[r2SCAN+rVV10] C₁₂H₁₈BBrN₃P (space group P1̄): distance to the convex hull = 291 meV atom⁻¹, cohesion energy = 4.49 eV per atom, calculated density = 1.50 g/cc
[r²SCAN] Sr₃ZnSb₂O₉ (space group P3̄m1): distance to the convex hull = 21 meV atom⁻¹, cohesion energy = 4.82 eV per atom, calculated density = 6.18 g/cc, heat of formation with spin-orbit effects included = -2.317 eV per atom
[r2SCAN+rVV10] Cs₂BiGaBr₆ (space group I4/m): distance to the convex hull = 81 meV atom⁻¹, cohesion energy = 2.91 eV per atom, calculated density = 4.58 g/cc, heat of formation with spin-orbit effects included = -1.281 eV per atom
[r2SCAN+rVV10] ZnMnGa₄Se₈ (space group C2): distance to the convex hull = 1 meV atom⁻¹, cohesion energy = 3.54 eV per atom, calculated density = 5.06 g/cc
[r2SCAN+rVV10] S₂I₂O₁₁ (space group P2₁/c): distance to the convex hull = 0.0 meV atom⁻¹, cohesion energy = 3.50 eV per atom, calculated density = 4.02 g/cc, heat of formation with spin-orbit effects included = -0.800 eV per atom
[r²SCAN] Ca₂ZnSnF₈ (space group P2/m): distance to the convex hull = 101 meV atom⁻¹, cohesion energy = 4.60 eV per atom, calculated density = 4.27 g/cc, heat of formation with spin-orbit effects included = -3.270 eV per atom
[r²SCAN] K₂Tl₂SnO₆ (space group C2/m): distance to the convex hull = 5 meV atom⁻¹, cohesion energy = 3.75 eV per atom, calculated density = 6.46 g/cc, heat of formation with spin-orbit effects included = -1.354 eV per atom
[r2SCAN+rVV10] Cs₂Li₂GeS₄ (space group P1̄): distance to the convex hull = 0.0 meV atom⁻¹, cohesion energy = 3.64 eV per atom, calculated density = 3.34 g/cc
[r²SCAN] CsB₉H₁₄ (space group P1̄): distance to the convex hull = 71 meV atom⁻¹, cohesion energy = 3.90 eV per atom, calculated density = 1.68 g/cc
[r2SCAN+rVV10] Rb₂AgPSe₄ (space group P1̄): distance to the convex hull = 2 meV atom⁻¹, cohesion energy = 3.16 eV per atom, calculated density = 4.34 g/cc
[r2SCAN+rVV10] KEuPS₄ (space group Pnma): distance to the convex hull = 0.0 meV atom⁻¹, cohesion energy = 4.09 eV per atom, calculated density = 3.31 g/cc
[r²SCAN] SrCoZr₂N₄ (space group Cmcm): distance to the convex hull = 0.0 meV atom⁻¹, cohesion energy = 5.99 eV per atom, calculated density = 6.16 g/cc
[r²SCAN] Cs₂LiCrH₆ (space group P3̄m1): distance to the convex hull = 0.0 meV atom⁻¹, cohesion energy = 2.39 eV per atom, calculated density = 3.23 g/cc
[r²SCAN] Rb2SbF5 (space group Cmcm): distance to the convex hull = 0.0 meV atom⁻¹, cohesion energy = 3.88 eV per atom, calculated density = 4.32 g/cc, heat of formation with spin-orbit effects included = -2.823 eV per atom
[r2SCAN+rVV10] C₁₇H₁₀Br₂F₂N₆ (space group P2₁/m): distance to the convex hull = 369 meV atom⁻¹, cohesion energy = 5.10 eV per atom, calculated density = 1.99 g/cc
[r2SCAN+rVV10] NaPaCl₆ (space group R3̄): distance to the convex hull = 0.0 meV atom⁻¹, cohesion energy = 4.17 eV per atom, calculated density = 3.46 g/cc, heat of formation with spin-orbit effects included = -2.198 eV per atom
[r2SCAN+rVV10] C14H21NO4 (space group P-1): distance to the convex hull = 236 meV atom⁻¹, cohesion energy = 4.53 eV per atom, calculated density = 1.33 g/cc
[r2SCAN+rVV10] ScPoAt (space group Pmmn): distance to the convex hull = 7 meV atom⁻¹, calculated density = 7.12 g/cc, heat of formation with spin-orbit effects included = -1.000 eV per atom, electronic density of states N(EF) with SO coupling = 0.07 per eV per atom
[r²SCAN] Sr₂ZnPoO₆ (space group C2/m): distance to the convex hull = 0.0 meV atom⁻¹, cohesion energy = 4.42 eV per atom, calculated density = 6.76 g/cc, heat of formation with spin-orbit effects included = -1.923 eV per atom
[r2SCAN+rVV10] Rb₂La₂PaS₆ (space group C2/m): distance to the convex hull = 42 meV atom⁻¹, cohesion energy = 5.32 eV per atom, calculated density = 4.09 g/cc, heat of formation with spin-orbit effects included = -2.096 eV per atom
[r²SCAN] PbPu₂O₆ (space group C2/m): distance to the convex hull = 117 meV atom⁻¹, cohesion energy = 5.52 eV per atom, calculated density = 8.35 g/cc, heat of formation with spin-orbit effects included = -2.616 eV per atom
[r2SCAN+U] Li₅Ni₃Sn₂O₁₀ (space group P1̄): distance to the convex hull = 20 meV atom⁻¹, calculated density = 5.35 g/cc, heat of formation with spin-orbit effects included = -1.808 eV per atom
[r²SCAN] SrCrTeO₆ (space group P3̄1c): distance to the convex hull = 13 meV atom⁻¹, cohesion energy = 4.79 eV per atom, calculated density = 4.93 g/cc, heat of formation with spin-orbit effects included = -2.049 eV per atom
[r2SCAN+U] LiAg₂PuO₄ (space group P2/m): distance to the convex hull = 44 meV atom⁻¹, calculated density = 7.65 g/cc